{"compound": "AlGa₃Ni₂Y₂", "space_group": "Cm", "method": "HSE", "cell volume V (16 atoms) [Å³]": 277.0}
{"compound": "B2 AlIr", "method": "GGA-PBEsol", "volume of the unit cell (2 atoms) [Å³]": 26.71, "volume per atom [Å³]": 13.36}